{"compound": "Rb2Cr3O6", "space_group": "P-31m", "method": "PBE+U", "remark": "the magnetic order is undecided", "magnetic moment per formula unit [μB]": 8.00}
{"compound": "dwornikite (NiSO4·H2O)", "method": "r²SCAN+U", "magnetic moment per formula unit [μB]": 0.00}
{"compound": "W2CuAl5", "space_group": "P-4m2", "method": "r²SCAN+rVV10", "magnetic moment per formula unit [μB]": 0.00}
{"compound": "Sr4MnSnO8", "space_group": "P4/mmm", "method": "r²SCAN+U", "magnetic moment per formula unit [μB]": 0.00}
{"compound": "B2 HfRu", "space_group": "Pm-3m", "method": "HSEsol", "magnetic moment per formula unit [μB]": 0.00}
{"compound": "Sc2Al", "space_group": "P63/mmc", "method": "r2SCAN", "magnetic moment per formula unit [μB]": 0.8}
{"compound": "pyrochlore Y2Pt2O7", "method": "r2SCAN", "magnetic moment per formula unit [μB]": 0.00}
{"compound": "AcGe2", "space_group": "I41/amd", "method": "r2SCAN", "magnetic moment per formula unit [μB]": 0.00}
{"compound": "chalcopyrite MgGeP2", "method": "r²SCAN+rVV10", "magnetic moment per formula unit [μB]": 0.00}
{"compound": "W2MoReC4", "space_group": "Amm2", "method": "r2SCAN", "magnetic moment per formula unit [μB]": 0.00}
{"compound": "LiMnAs", "space_group": "P4222", "method": "r2SCAN", "magnetic moment per formula unit [μB]": 0.00}
{"compound": "cubic BaOsO3", "method": "PBEsol", "magnetic moment per formula unit [μB]": 0.73}
{"compound": "Hf2Re3Fe", "space_group": "R-3m", "method": "optPBE-vdW", "remark": "another spin order may be lower", "magnetic moment per formula unit [μB]": 2.22}
{"compound": "Sr2GeTe2S2", "space_group": "P21/m", "method": "r²SCAN+rVV10", "magnetic moment per formula unit [μB]": 0.00}
{"compound": "CaNiAs", "space_group": "Pnma", "method": "r2SCAN", "magnetic moment per formula unit [μB]": 0.00}
{"compound": "CrBr3", "space_group": "R-3", "method": "SCAN", "magnetic moment per formula unit [μB]": 3.0}
{"compound": "LaIrGa6", "space_group": "P4/mmm", "method": "r2SCAN", "magnetic moment per formula unit [μB]": 0.00}
{"compound": "PdCoNi6", "space_group": "P4/mmm", "method": "PBE", "magnetic moment per formula unit [μB]": 5.80}
{"compound": "In4WO5", "space_group": "P-1", "method": "r2SCAN", "remark": "the magnetic order is undecided", "magnetic moment per formula unit [μB]": 0.2}
{"compound": "Mn2Co3Ge", "space_group": "Cmmm", "method": "TASK", "magnetic moment per formula unit [μB]": 10.22}
{"compound": "Ir6CoGa5", "space_group": "Immm", "method": "r2SCAN", "magnetic moment per formula unit [μB]": 2.52}
{"compound": "siderite (FeCO3)", "method": "r2SCAN", "remark": "other calculations of this phase find no net moment", "magnetic moment per formula unit [μB]": 4.0}
{"compound": "MgTiCo4", "space_group": "F-43m", "method": "r2SCAN", "magnetic moment per formula unit [μB]": 5.21}
{"compound": "laitakarite (Bi4Se3)", "space_group": "R-3m", "method": "rev-vdW-DF2", "magnetic moment per formula unit [μB]": 0.00}
{"compound": "Ba12La8ZrTi7Nb8O60", "space_group": "P3m1", "method": "r2SCAN", "magnetic moment per formula unit [μB]": 0.00}
{"compound": "SrNiMn2O6", "space_group": "C2/m", "method": "PBE+U", "remark": "another spin order may be lower", "magnetic moment per formula unit [μB]": 8.02}
{"compound": "SrCaCuO2Br2", "space_group": "I4mm", "method": "r²SCAN+rVV10", "magnetic moment per formula unit [μB]": 0.00}
{"compound": "K3GdNb2O8", "space_group": "P-3m1", "method": "r2SCAN", "magnetic moment per formula unit [μB]": 7.0}
{"compound": "CrRh2Ge", "space_group": "I4/mmm", "method": "LDA", "magnetic moment per formula unit [μB]": 0.00}
{"compound": "LaCrF6", "space_group": "R-3", "method": "r²SCAN+U", "remark": "the magnetic order is undecided", "magnetic moment per formula unit [μB]": 3.00}
{"compound": "CsAgCl2", "space_group": "Cmcm", "method": "HSE06", "magnetic moment per formula unit [μB]": 0.00}
{"compound": "CoAuSn4", "space_group": "C2/m", "method": "LDA (VWN)", "magnetic moment per formula unit [μB]": 0.40}